Sc2Ru5GaSi2 (space group P4/mbm) by r2SCAN meta-GGA => interband part of Im ε(ω) at a photon energy of 0.5 eV 48, interband part of Im ε(ω) at a photon energy of 0.75 eV 19, interband part of Im ε(ω) at a photon energy of 1 eV 18, interband part of Im ε(ω) at a photon energy of 1.25 eV 15, interband part of Im ε(ω) at a photon energy of 1.5 eV 13, interband part of Im ε(ω) at a photon energy of 2 eV 15
KTcP (space group P4/nmm) by r²SCAN+rVV10 => interband part of Im ε(ω) at a photon energy of 3 eV 6.0, interband part of Im ε(ω) at a photon energy of 5 eV 2.9
Ag2CdGeO4 (space group I-4) by r2SCAN meta-GGA => interband part of Im ε(ω) at a photon energy of 3 eV 2.0, interband part of Im ε(ω) at a photon energy of 5 eV 2.8
Nb2MoTe6 (space group C2/m) by r²SCAN+rVV10 => interband part of Im ε(ω) at a photon energy of 0.5 eV 27, interband part of Im ε(ω) at a photon energy of 0.75 eV 15, interband part of Im ε(ω) at a photon energy of 1 eV 12, interband part of Im ε(ω) at a photon energy of 1.25 eV 7.9, interband part of Im ε(ω) at a photon energy of 1.5 eV 7.2, interband part of Im ε(ω) at a photon energy of 2 eV 12